| compound | space group | functional | remark | result |
|---|---|---|---|---|
| CuPt-ordered In$_{0.5}$Ga$_{0.5}$Sb | - | PBEsol | - | conventional cell volume (hexagonal axes) 379.2 Å³; number of atoms in the cell 12 |
| V$_{4}$Al$_{5}$ | I4/mmm, #139 | r²SCAN | - | conventional cell volume 265.1 Å³; number of atoms in the cell 18 |
| delta′-niobium nitride | P6$_{3}$/mmc, #194 | PBEsol | - | conventional cell volume 41.70 Å³; number of atoms in the cell 4 |
| monoclinic nickel diphosphide | - | PBE+D3 | D3 may have made this false | conventional cell volume (12 atoms) 169.7 Å³ |
| U$_{3}$P$_{3}$S | R$\bar{3}$, #148 | r²SCAN | - | conventional cell volume (hexagonal axes) 876.1 Å³; number of formula units Z 6; volume per atom 20.86 Å³ |
| ZrNb$_{4}$TaGe$_{4}$ | P4/m, #83 | PBEsol | - | conventional cell volume (Z = 1) 167.1 Å³; volume per atom 16.71 Å³ |
| Cu3Au-type PdCu$_{3}$ | - | EAM (force field) | - | conventional cell volume (Z = 1) 50.67 Å³ |
| thallium gallium diselenide | I4/mcm, #140 | PBEsol | - | conventional cell volume 404.2 Å³; number of formula units Z 4 |